Calculated properties

crystal; symmetry; theory; result
AgCu2SiF8; P-1; r2SCAN; "volume of the unit cell 147.4 Å³; number of atoms in the cell 12"
ZrMoSiGe; Pmm2; PBEsol; volume of the unit cell (Z = 2) 133.0 Å³
MgIn2SiN4; Pna21; r2SCAN; "volume of the unit cell 412.2 Å³; number of atoms in the cell 32"
Nb2CdCl6; C2/m; rVV10; volume of the unit cell (18 atoms) 406.8 Å³
PtGe2; Pnnm; r2SCAN; "volume of the unit cell 106.3 Å³; number of formula units Z 2"
KCu4S3; P4/mmm; PBEsol; volume of the unit cell (8 atoms) 133.9 Å³
Mg4Pt15Sb; P4/mmm; r2SCAN; "volume of the unit cell (Z = 1) 308.6 Å³; volume per atom 15.43 Å³"
ordered Hf0.75Zr0.125Ti0.125N; Cm; PBE; "volume of the unit cell 370.8 Å³; number of atoms in the cell 32; volume per atom 11.59 Å³"